First-principles data

Task: estimate the HSE06 with spin–orbit coupling result for electrons in half-Heusler LuNiSb in F-43m.
Answer: Seebeck coefficient at 900 K (doping 1e+18 per cm³) 10 μV/K, Seebeck coefficient at 900 K (doping 1e+19 per cm³) -68 μV/K, Seebeck coefficient at 900 K (doping 1e+20 per cm³) -270 μV/K and Seebeck coefficient at 900 K (doping 1e+21 per cm³) -122 μV/K

Q: What does HSE06 with spin–orbit coupling give for electrons in pyrochlore Pt₂In₂O₇?
A: The Seebeck coefficient at 900 K (doping 1e+18 per cm³) is -656 μV/K, the Seebeck coefficient at 900 K (doping 1e+19 per cm³) is -460 μV/K and the Seebeck coefficient at 900 K (doping 1e+20 per cm³) is -281 μV/K.

Q: What does r2SCAN with spin–orbit coupling give for holes in rhombohedral YOF?
A: The Seebeck coefficient at 900 K (doping 1e+18 per cm³) is 826 μV/K, the Seebeck coefficient at 900 K (doping 1e+19 per cm³) is 627 μV/K, the Seebeck coefficient at 900 K (doping 1e+20 per cm³) is 429 μV/K and the Seebeck coefficient at 900 K (doping 1e+21 per cm³) is 232 μV/K.

Q: What does HSE06 with spin–orbit coupling give for holes in pyrite PtP₂?
A: The Seebeck coefficient at 900 K (doping 1e+18 per cm³) is 677 μV/K, the Seebeck coefficient at 900 K (doping 1e+19 per cm³) is 479 μV/K, the Seebeck coefficient at 900 K (doping 1e+20 per cm³) is 284 μV/K and the Seebeck coefficient at 900 K (doping 1e+21 per cm³) is 113 μV/K.

Q: What does r2SCAN with spin–orbit coupling give for electrons in Na₂AuSb in Cmcm (remark: The undoped crystal's own electrons and holes change the coefficient by 10 μV/K or more up to 10¹⁸ per cm³ at 600 K and up to 10¹⁹ at 900 K, and the second set's often at heavier doping and lower temperature too. Those values hang on the gap, and on giving electrons and holes the same relaxation time. r2SCAN usually makes a gap too narrow. HSE06 gives these bands a gap of 0.53 eV)?
A: The Seebeck coefficient at 900 K (doping 1e+18 per cm³) is -74 μV/K, the Seebeck coefficient at 900 K (doping 1e+19 per cm³) is -198 μV/K, the Seebeck coefficient at 900 K (doping 1e+20 per cm³) is -185 μV/K and the Seebeck coefficient at 900 K (doping 1e+21 per cm³) is -71 μV/K.

Q: What does r2SCAN with spin–orbit coupling give for electrons in Sr₂CaTe₃ in P-3m1?
A: The Seebeck coefficient at 900 K (doping 1e+18 per cm³) is -628 μV/K, the Seebeck coefficient at 900 K (doping 1e+19 per cm³) is -430 μV/K, the Seebeck coefficient at 900 K (doping 1e+20 per cm³) is -237 μV/K and the Seebeck coefficient at 900 K (doping 1e+21 per cm³) is -80 μV/K.

Task: estimate the r2SCAN with spin–orbit coupling result for holes in DyBi₂O₄I in P4/mmm.
Answer: Seebeck coefficient at 900 K (doping 1e+18 per cm³) 727 μV/K, Seebeck coefficient at 900 K (doping 1e+19 per cm³) 530 μV/K, Seebeck coefficient at 900 K (doping 1e+20 per cm³) 333 μV/K and Seebeck coefficient at 900 K (doping 1e+21 per cm³) 148 μV/K

Q: What does HSE06 with spin–orbit coupling give for electrons in Ru₂Ge₃ in P-4c2?
A: The Seebeck coefficient at 900 K (doping 1e+18 per cm³) is 213 μV/K, the Seebeck coefficient at 900 K (doping 1e+19 per cm³) is -504 μV/K, the Seebeck coefficient at 900 K (doping 1e+20 per cm³) is -416 μV/K and the Seebeck coefficient at 900 K (doping 1e+21 per cm³) is -220 μV/K.